First-principles data

rev-vdW-DF2 gives Ga2Sb2Te5 (C2/m) a total magnetic moment of 0.00 μB per formula unit. r2SCAN+rVV10 predicts that Ni2Te (P4/nmm) has a total spin moment per formula unit of 0.00 μB. r2SCAN meta-GGA gives Ba2PbNpO6 (C2/m) a total spin moment of 0.00 μB per formula unit. r2SCAN meta-GGA gives ScZrFeRh (P4mm, no. 99) a net moment per formula unit of 0.00 μB. r2SCAN+U predicts that MnScTiO5 (Cmc21, no. 36) (remark: the magnetic order is undecided) has a total magnetic moment of 4.0 μB/formula unit. HSEsol gives Cs2Te (Pnma, no. 62) a total magnetic moment per formula unit of 0.00 μB. r2SCAN meta-GGA gives Eu2LuBe2Si4 (Amm2) a net magnetic moment of 14.6 μB per formula unit. r2SCAN+U gives AgMnF3 (Pnma) a total spin moment of 0.00 μB/formula unit.